Computed values

We ran HSE06+D3 on C22H18B2 in #14 (P = 4 GPa) and found that its maximum first-shell H–neighbour separation r_max is 1.093 angstrom and its volumetric strain is -17.21 %.

We ran HSE06+D3 on C16H4Cl4N4 in P-1 (at 2 GPa) and found that its maximum first-shell H–neighbour separation r_max is 1.081 angstrom and its volumetric strain is -12.14 %.